Computed values

crystal; method; remark; result
Pt(111) [Fm3̄m] on a La₄Ti₃O₁₂(0001) [R3̄] substrate; r²SCAN+rVV10 with HSE06 band edges; this method failed a lab check: a barrier's change between two metals on one substrate; "Schottky barrier to the conduction band 1.36 eV; Schottky barrier to the valence band 3.14 eV"
ScPt on top of GaSb(110); r²SCAN with HSE06 band edges; this method failed its lab check; "Schottky barrier to the conduction band 0.29 eV; Schottky barrier to the valence band 0.25 eV"
Co₂B(110) [I4/mcm] on a PrBr₃(112̄0) [P6₃/m] substrate; r²SCAN+rVV10 with HSE06 band edges; "this method failed a lab check: a barrier's change between two metals on one substrate; 4f levels left out"; "Schottky barrier to the conduction band 0.89 eV; Schottky barrier to the valence band 3.42 eV"
Cu(110)/1L-MoSi₂N₄ contact; r²SCAN+rVV10 with HSE06 band edges; this method failed a lab check: a barrier's change between two contacts, against spectra; "Schottky barrier to the conduction band 0.024 eV; Schottky barrier to the valence band 2.353 eV"
TaAs(001) [I4₁md] on a GaP(100) [F4̄3m] substrate; r²SCAN+rVV10 with HSE06 band edges; this method failed a lab check: a barrier's change between two metals on one substrate; "Schottky barrier to the conduction band 1.61 eV; Schottky barrier to the valence band 0.607 eV"
Zr(101̄1) [P6₃/mmc] on a ScNiSb(100) [F4̄3m] substrate; r²SCAN+rVV10 with HSE06 band edges; this method failed a lab check: a barrier's change between two metals on one substrate; "Schottky barrier to the conduction band 0.187 eV; Schottky barrier to the valence band 0.173 eV"
Au(110) [Fm3̄m] on a BaZnOS(011) [Cmcm] substrate, lattice match 3; r²SCAN+rVV10 with HSE06 band edges; this method failed a lab check: a barrier's change between two metals on one substrate; "Schottky barrier to the conduction band 2.05 eV; Schottky barrier to the valence band 1.33 eV"
Cu(110)/1L-InSe contact; r²SCAN+rVV10 with HSE06 band edges; this method failed a lab check: a barrier's change between two contacts, against spectra; "Schottky barrier to the conduction band 0.143 eV; Schottky barrier to the valence band 2.27 eV"
film of CuPd(110) on Sc₂O₃(110) (bixbyite structure); r²SCAN+rVV10 with HSE06 band edges; -; Schottky barrier to the conduction band 2.59 eV
TaMoN on top of β-Ga₂O₃(001); r²SCAN with HSE06 band edges; this method failed its lab check; "Schottky barrier to the conduction band -0.05 eV; Schottky barrier to the valence band 4.24 eV"
P63/mmc Mg(10-10) on R3m GeTe(11-20); r²SCAN+rVV10 with HSE06 band edges; this method failed a lab check: a barrier's change between two metals on one substrate; Schottky barrier to the conduction band 0.477 eV
film of TiN(001) on SrHfO₃(001) (orthorhombic perovskite structure); r²SCAN+rVV10 with HSE06 band edges; -; Schottky barrier to the conduction band 1.31 eV
a-Si₀.₈B₀.₂O₁.₆₃N₀.₁₈–GaN interface; r²SCAN with hybrid band edges; "a learned potential made the glass; this method failed a lab check: barrier for electrons"; conduction-edge offset (Si₀.₈B₀.₂O₁.₆₃N₀.₁₈ relative to GaN) 3.89 eV
Fm-3m Ag(111) on P-3m1 SnSe2(0001); r²SCAN+rVV10 with HSE06 band edges; this method failed a lab check: a barrier's change between two metals on one substrate; "Schottky barrier to the conduction band 0.11 eV; Schottky barrier to the valence band 1.16 eV"
LaPb₃(100) [Pm3̄m] on a Sb₂S₃(100) [Pnma] substrate; r²SCAN+rVV10 with HSE06 band edges; this method failed a lab check: a barrier's change between two metals on one substrate; "Schottky barrier to the conduction band 0.42 eV; Schottky barrier to the valence band 1.36 eV"
Y₂BiO₂(103) [I4/mmm] on a Ba₃Nb₂O₈(011̄2) [R3̄m] substrate; r²SCAN+rVV10 with HSE06 band edges; this method failed a lab check: a barrier's change between two metals on one substrate; "Schottky barrier to the conduction band 1.91 eV; Schottky barrier to the valence band 4.28 eV"
Nb₃Te₄(101̄0) [P6₃/m] on a SiO₂(001) [P4₁2₁2] substrate; r²SCAN+rVV10 with HSE06 band edges; this method failed a lab check: a barrier's change between two metals on one substrate; "Schottky barrier to the conduction band 2.95 eV; Schottky barrier to the valence band 4.60 eV"
Ti₃Al(0001) [P6₃/mmc] on a CaPdF₆(011̄2) [R3̄] substrate; r²SCAN+rVV10 with HSE06 band edges; this method failed a lab check: a barrier's change between two metals on one substrate; "Schottky barrier to the conduction band 0.985 eV; Schottky barrier to the valence band 3.45 eV"
CuSe₂(010) [Pnnm] on a KLaO₂(101̄4) [R3̄m] substrate; r²SCAN+rVV10 with HSE06 band edges; this method failed a lab check: a barrier's change between two metals on one substrate; "Schottky barrier to the conduction band 3.44 eV; Schottky barrier to the valence band 1.69 eV"
Ta on top of AlGaN₂(0001); r²SCAN with HSE06 band edges; this method failed its lab check; "Schottky barrier to the conduction band 1.55 eV; Schottky barrier to the valence band 2.63 eV"
Ca(111) [Fm3̄m] on an YOF(0001) [R3̄m] substrate; r²SCAN+rVV10 with HSE06 band edges; this method failed a lab check: a barrier's change between two metals on one substrate; "Schottky barrier to the conduction band 1.18 eV; Schottky barrier to the valence band 5.48 eV"
film of Bi(0001) on Sc₂Si₂O₇(111) (thortveitite structure); r²SCAN+rVV10 with HSE06 band edges; -; Schottky barrier to the conduction band 2.46 eV
YB₂(101̄1) [P6/mmm] on a TiNb₃O₆(112̄0) [R3̄] substrate; r²SCAN+rVV10 with HSE06 band edges; this method failed a lab check: a barrier's change between two metals on one substrate; "Schottky barrier to the conduction band 0.40 eV; Schottky barrier to the valence band 0.95 eV"
Zn on top of H-terminated diamond(111); r²SCAN with HSE06 band edges; this method failed its lab check; "Schottky barrier to the conduction band 4.78 eV; Schottky barrier to the valence band 0.52 eV"